First-principles data

Crystal & Symmetry & Case & Theory & Result \\
\hline
CsMg2Mn2As3 & P4mm & - & r²SCAN & mass density 4.20 g/cm3; energy relative to competing phases 14 meV per atom; E$_{coh}$ 3.09 eV per atom \\
chalcopyrite LiInTe$_{2}$ & - & - & r²SCAN+rVV10 & elastic shear modulus 12 GPa; elastic modulus 30 GPa \\
Bi$_{2}$ClF$_{5}$ & Immm & - & r²SCAN & net magnetization 0.00 μ_B/atom \\
K3CuAu2As2 & C2/m & gap: HSE06, wavelength: 589, thickness: 500 & r²SCAN with independent particles and HSE06's gap & spread in the absorption edge across light polarizations 1.00 eV; absorption coefficient at 589 nm 7.21 per μm; maximum theoretical power conversion efficiency (PCE) of a solar absorber layer 500 nm thick 27.1 %; electronic contribution to the relative permittivity at the independent-particle level 8.04 \\
MnSiP$_{2}$ & I$\bar{4}$2d & - & r²SCAN & net magnetization 0.00 μ_B/atom \\
VGeSi & I4mm & - & GGA-PBEsol & elastic constant C$_{13}$ 85.40 GPa; elastic constant C$_{33}$ 345.4 GPa; elastic constant C$_{44}$ 178.2 GPa; free-carrier plasma energy averaged over all directions 4.658 eV; Drude plasma frequency for light polarized in the basal plane 4.941 eV; free-carrier plasma energy in the c direction 4.035 eV \\
B$_{2}$NP & P$\bar{4}$m2 & +3% uniaxial strain along [001] & B3LYP & theoretical minimum vertical band gap 2.350 eV \\
Cs$_{2}$InAsTe & Ima2 & - & r²SCAN & mass density 4.39 g/cm3; energy relative to competing phases 50 meV per atom; E$_{coh}$ 2.63 eV per atom \\